First-principles data

monoclinic La4AuO7 (C2/m)
functional: DFT (r2SCAN)
rigidity modulus: 49.4 GPa
Young modulus: 130 GPa
ν: 0.32
mass density: 7.53 g/cm^3
bulk modulus B: 109 GPa
universal anisotropy index A^U: 1.7

CrTi2S6 (C2/m)
functional: r2SCAN+rVV10
rigidity modulus: 18.2 GPa
Young modulus: 47.5 GPa
ν: 0.30
mass density: 3.27 g/cm^3
bulk modulus B: 32.0 GPa
universal anisotropy index A^U: 9.4